Calculated properties

Y2Ru (space group I4/mcm)
functional: DFT-r2SCAN
unit-cell volume (Z = 4): 293.4 Å³

PtThTe2 (space group P3m1)
functional: rev-vdW-DF2
conventional cell volume: 125.7 Å³
number of atoms in the cell: 4

Rb4Co3I12 (space group #166)
functional: r2SCAN+U+rVV10
volume of the unit cell (hexagonal axes): 2134 Å³
number of atoms in the cell: 57

WB4 (space group P63/mmc)
functional: DFT-r2SCAN
unit cell volume (10 atoms): 82.60 Å³
volume per atom: 8.260 Å³